DFT results

HSE06 with spin–orbit coupling run on orthorhombic barium selenate (BaSeO₄) (Pnma, orthorhombic), mobile holes (h⁺) (remark: The holes are so heavy that they may hop rather than move in bands, which the calculation assumes) finished: thermoelectric power at 300 K and a carrier density of 1e+18 cm⁻³ = 737 uV/K, thermoelectric power at 300 K and a carrier density of 1e+19 cm⁻³ = 539 uV/K, thermoelectric power at 300 K and a carrier density of 1e+20 cm⁻³ = 342 uV/K, thermoelectric power at 300 K and a carrier density of 1e+21 cm⁻³ = 159 uV/K
r2SCAN with spin–orbit coupling run on trigonal Ba₃P₆O₆N₈ (P3̄, trigonal), n-type carriers finished: largest ratio of power factor to scattering time at 300 K = 15 ×10¹⁰ W/(m K² s), largest ratio of power factor to scattering time at 600 K = 22 ×10¹⁰ W/(m K² s), largest ratio of power factor to scattering time at 900 K = 24 ×10¹⁰ W/(m K² s)
r2SCAN+rVV10 with HSE06 band edges run on Ag2CdGeTe3Se (Cm), Ge vacancy finished: zero-phonon energy for electron capture at a centre of charge +2 = 0.34 eV, classical NMP barrier (e⁻ capture, initial charge state +2) = 0.00 eV
r2SCAN+rVV10 run on monoclinic SnSbTe₃ (P2₁/m, monoclinic) finished: compression modulus = 34 GPa